DFT results

Compound; Symmetry; Theory; Theoretical least direct gap [eV]
CrKTe2; R3m; hybrid DFT (HSE06); 1.44